Task: estimate the DFT-r2SCAN result for TiTa5Pt2 (space group P-4m2).
Answer: electron-phonon resistivity at 300 K 116.0 μΩ-cm

Q: What does r2SCAN+U give for Cu$_{2}$InCrO$_{4}$ (space group P$\bar{3}$m1, No. 164)?
A: The minimum Cu–O interatomic distance is 1.82 angstrom, the minimum Cr–O interatomic distance is 2.04 angstrom and the minimum In–O interatomic distance is 2.14 angstrom.

Q: What does EAM (force field) give for Co$_{6}$CuAg (space group Pmm2, No. 25) (under 2.5 GPa)?
A: The cell volume per atom is 11.9 Å3/atom.

Task: estimate the r2SCAN shifted to the HSE06 gap result for SrMg$_{2}$S$_{3}$ (space group P$\bar{3}$m1, No. 164).
Answer: index of refraction at 589 nm for light polarized perpendicular to the c-axis 2.29 and n$_{c}$(589 nm) 2.31

Q: What does DFT-r2SCAN give for LaZnPO (space group R$\bar{3}$m, No. 166) (uniaxial [11$\bar{2}$0] strain of -4.5%, laterally clamped)?
A: The lowest Γ-point phonon frequency excluding acoustic modes (imaginary reported as negative) is 73.28 cm⁻¹.

Q: What does DFT-HSE06 give for tin substituting for silicon in amorphous O-Hf-Si-N (18.2 at.% Hf, 18.2 at.% Si and 18.2 at.% N, balance O) (remark: this method failed its lab check in oxides; a learned potential made the glass)?
A: The σ of ε(0/-1) − E$_{VBM}$ over sites is 0.78 eV, the σ of ε(-1/-2) − E$_{VBM}$ over sites is 0.78 eV and the σ of ε(0/-2) − E$_{VBM}$ over sites is 0.72 eV.

Q: What does DFT-r2SCAN give for Ac$_{2}$Sc$_{2}$Ge$_{2}$C (space group I4/mmm, No. 139)?
A: The minimum Sc–C interatomic distance is 2.27 angstrom, the minimum Ac–C interatomic distance is 2.72 angstrom and the minimum Sc–Ge interatomic distance is 3.02 angstrom.

Q: What does DFT-HSE06 give for CaSF (space group C2/m, No. 12) (remark: without LO-TO splitting)?
A: The maximum zone-center phonon frequency (no LO-TO splitting) is 536 cm⁻¹.

Q: What does DFT-PBEsol give for MnFe$_{2}$In$_{3}$ (space group Cmmm, No. 65)?
A: The N(E) within ~0.2 eV of E$_{F}$ is 0.969 states/eV per atom, the electron spin polarization in an energy window around E$_{F}$ is -53.19 % and the max. atomic spin moment m$_{s}$ is 2.982 μ_B.

Q: What does DFT-r2SCAN give for Ba$_{4}$PtAu$_{2}$ (space group C2/m, No. 12)?
A: The B$_{0}$ is 24 GPa.

Task: estimate the DFT-r2SCAN result for Ti$_{3}$CoIr$_{2}$ (space group P4/mmm, No. 123).
Answer: ⟨ε$_{2}$^inter⟩ (800–2500 nm) 31

Task: estimate the DFT-r2SCAN result for Bi4O7 (space group P-1).
Answer: elastic constant C$_{24}$ 0.2 GPa, elastic constant C$_{25}$ -2.5 GPa, elastic constant C$_{26}$ -3.3 GPa, elastic constant C$_{34}$ 19.7 GPa, elastic constant C$_{35}$ 0.4 GPa and elastic constant C$_{36}$ -9.2 GPa

Q: What does DFT-r2SCAN give for MnGaSe$_{3}$ (space group Pnma, No. 62) (at a temperature of 600 K)?
A: The ω at 50% κ$_{ph}$ accumulation (100 nm grains) is 45 cm⁻¹ and the ω at 90% κ$_{ph}$ accumulation (100 nm grains) is 97 cm⁻¹.

Task: estimate the DFT-r2SCAN result for LaHfCo (space group P4/nmm, No. 129).
Answer: partial DOS of La 5d states at E$_{F}$ per eV and La atom 0.91, partial DOS of La 4f states at E$_{F}$ per eV and La atom 0.096, partial DOS of Hf 5d states at E$_{F}$ per eV and Hf atom 0.74 and partial DOS of Co 3d states at E$_{F}$ per eV and Co atom 0.54

Task: estimate the DFT-r2SCAN result for P in place of Ge or Si at the interface of PtSi(110) on Si0.5Ge0.5(111) (1.25×10¹⁴ per cm²) (remark: the Fermi level reaches a band edge; a lone dopant may differ; an idealized interface; this method failed its lab check).
Answer: Schottky barrier height for electrons 0.66 eV and p-type Schottky barrier height -0.07 eV

Q: What does DFT-r2SCAN give for the (100) surface of Y$_{2}$Sc$_{2}$CSb$_{2}$ (space group I4/mmm, No. 139) (film 8.9 angstroms in thickness)?
A: The surface energy per unit area is 1.12 J/m^2.